First-principles data

* Cs2TlAlCl6 (space group Fm-3m, no. 225), +1.5% biaxial strain in the (111) plane, other dimensions held: TASK calculated E_gap 5.86 eV
* FeCo4Ga3 (space group P4/mmm, no. 123): HSE06 hybrid DFT net spin moment 0.98 μB per atom
* Sc3TiIn4 (space group I4/mmm, no. 139), on the lattice of LuSc3In4: HSE06 hybrid DFT softest optical mode frequency at q = 0 (negative if unstable) 31.55 cm^-1
* Sr2InGaS5 (space group Cmc21): r2SCAN meta-GGA maximum polar LO phonon wavenumber 401 cm^-1
* Co4NiPd3Si4 (space group I-42m, no. 121): r2SCAN meta-GGA (remark: doubtful; without LO-TO splitting) ω_max(Γ) 441 cm^-1
* ZnPSeS2 (space group C2/m, no. 12), holes in the valence band: HSE06 + spin-orbit coupling Seebeck coefficient S at T = 600 K and doping concentration 1e+18 cm⁻³ 657 uV/K, Seebeck coefficient S at T = 600 K and doping concentration 1e+19 cm⁻³ 459 uV/K, Seebeck coefficient S at T = 600 K and doping concentration 1e+20 cm⁻³ 265 uV/K, Seebeck coefficient S at T = 600 K and doping concentration 1e+21 cm⁻³ 94 uV/K
* double perovskite Ca2ScSbO6: r2SCAN meta-GGA atomic volume 12.2 A^3/atom
* La3Au8In3 (space group P-1, no. 2), neutral Au_{La} (17-fold site), 28-atom cell, from the pure elements: PET-OMat-S (machine-learned potential) energy of formation 3.07 eV
* YPSe3S (space group P-1, no. 2): r²SCAN+rVV10 hole mass 12° off the (010) normal 0.64 m0, hole effective mass at 21° from [101] 2.0 m0, effective hole mass along a direction tilted 22° from the normal to the b–c plane 35 m0
* Fr2Te (space group Fm-3m, no. 225): r²SCAN+rVV10 average net Bader charge per Fr atom 0.73 e, average net Bader charge per Te atom -1.45 e
* CsSnSe3 (space group P-1), Sb on Se's site, site 2i at 0.19 0.62 0.61, in the growth that favours it most: r²SCAN+rVV10 with HSE06 band edges defect formation energy at mid-gap 1.32 eV
* La4Zr3TiSi4 (space group I-42m, no. 121): DFT (PBEsol) atomic volume 23.4 A^3/atom
* BiGaO4 (space group Cmmm): a learned potential, on slabs that it relaxed and DFT didn't mean surface energy γ of the equilibrium morphology (slabs relaxed by ML force field, not by DFT) 0.784 J/m², relative area of the predominant {hkl} family on the equilibrium crystal shape (ECS), from MLIP-optimized slabs without DFT reoptimization 78 %, equilibrium morphology flatness from MLFF-optimised slabs without DFT re-optimisation 1.24, equilibrium crystal shape (ECS) elongation from MLFF-relaxed slabs without DFT relaxation 1.18, Wulff shape sphericity (MLIP-relaxed slabs, no DFT relaxation) 0.84
* SrCl2(110)/GeAsSe(001) interface: r²SCAN+rVV10 separation work 0.244 J/m², minimum atom–atom distance between film and substrate 3.49 Å, interface dipole -0.0453 eV
* Rh3Al on top of amorphous HfO2: r2SCAN meta-GGA (remark: a learned potential made the glass; this method failed a lab check: effective work function on HfO₂) effective work function (EWF) 4.52 eV
* CsCeS2 (space group R-3m, no. 166), Se_{S}, 1 in 14: HSE06 hybrid DFT (remark: doubtful) calculated largest gap near E_F 2.406 eV